DFT results

| Crystal | Space group | Functional | Result |
|---|---|---|---|
| iron palladium (FePd) | P4/nmm | r²SCAN | energy above the convex hull 8 meV/atom; cohesive energy per atom 4.50 eV atom⁻¹; DOS at E_F 0.61 per eV per atom; bare electronic specific heat coefficient γ 2.90 mJ/(mol K²); crystallographic density D_x 9.82 g/cm³ |
| rubidium calcium bromide (RbCaBr3) | Pnma | r²SCAN+rVV10 | heat capacity at 50 K and constant volume 71.5 J/(mol K); heat capacity at 100 K and constant volume 102.5 J/(mol K); heat capacity at 200 K and constant volume 118.0 J/(mol K); heat capacity at 298 K and constant volume 121.5 J/(mol K); heat capacity at 600 K and constant volume 124.0 J/(mol K); heat capacity at 1000 K and constant volume 124.5 J/(mol K) |
| GdAu2Si2 | I4/mmm | r²SCAN | energy above the convex hull 0.0 meV/atom; cohesive energy per atom 4.64 eV atom⁻¹; DOS at E_F 0.23 per eV per atom; bare electronic specific heat coefficient γ 2.75 mJ/(mol K²); crystallographic density D_x 10.88 g/cm³; ΔE_f with SOC -0.619 eV atom⁻¹ |
| RhIr2Al8 | Immm | r²SCAN | energy above the convex hull 88 meV/atom; cohesive energy per atom 5.10 eV atom⁻¹; DOS at E_F 0.22 per eV per atom; bare electronic specific heat coefficient γ 5.6 mJ/(mol K²); crystallographic density D_x 7.13 g/cm³; ΔE_f with SOC -0.689 eV atom⁻¹ |
| Sr2PdPt3Ga4 | P-4m2 | r²SCAN | energy above the convex hull 0.0 meV/atom; cohesive energy per atom 4.52 eV atom⁻¹; DOS at E_F 0.46 per eV per atom; bare electronic specific heat coefficient γ 10.9 mJ/(mol K²); crystallographic density D_x 9.61 g/cm³; ΔE_f with SOC -0.895 eV atom⁻¹ |
| AgInTeSe | R3m | r²SCAN+rVV10 | 50 K vibrational entropy 46.0 J/(mol K); 100 K vibrational entropy 91.6 J/(mol K); 200 K vibrational entropy 152.8 J/(mol K); 298 K vibrational entropy 190.8 J/(mol K); 600 K vibrational entropy 259.6 J/(mol K); 1000 K vibrational entropy 310.4 J/(mol K) |
| Zr3Ni3Zn | Cmcm | r²SCAN | energy above the convex hull 55 meV/atom; cohesive energy per atom 5.04 eV atom⁻¹; DOS at E_F 0.93 per eV per atom; bare electronic specific heat coefficient γ 15.40 mJ/(mol K²); crystallographic density D_x 7.58 g/cm³ |
| copper thiochromite (CuCr2S4) | Pnma | r²SCAN | energy above the convex hull 103 meV/atom; cohesive energy per atom 4.03 eV atom⁻¹; DOS at E_F 0.52 per eV per atom; bare electronic specific heat coefficient γ 8.68 mJ/(mol K²); crystallographic density D_x 4.14 g/cm³ |
| Hf2FeCoIr2Al2 | P-4m2 | r²SCAN | energy above the convex hull 30 meV/atom; cohesive energy per atom 6.23 eV atom⁻¹; DOS at E_F 0.13 per eV per atom; bare electronic specific heat coefficient γ 2.48 mJ/(mol K²); crystallographic density D_x 12.88 g/cm³; ΔE_f with SOC -0.791 eV atom⁻¹ |
| Rb3CaCu2F9 | P-3m1 | r²SCAN | energy above the convex hull 37 meV/atom; cohesive energy per atom 4.13 eV atom⁻¹; DOS at E_F 0.08 per eV per atom; bare electronic specific heat coefficient γ 3.0 mJ/(mol K²); crystallographic density D_x 4.47 g/cm³ |
| Ta3Mo2B6 | Cmmm | r²SCAN | energy above the convex hull 8 meV/atom; cohesive energy per atom 7.28 eV atom⁻¹; DOS at E_F 0.37 per eV per atom; bare electronic specific heat coefficient γ 9.6 mJ/(mol K²); crystallographic density D_x 11.72 g/cm³; ΔE_f with SOC -0.711 eV atom⁻¹ |
| AuSc3O6 | P-1 | r²SCAN | 50 K vibrational entropy 8 J/(mol K); 100 K vibrational entropy 37 J/(mol K); 200 K vibrational entropy 112 J/(mol K); 298 K vibrational entropy 180 J/(mol K); 600 K vibrational entropy 330 J/(mol K); 1000 K vibrational entropy 451 J/(mol K) |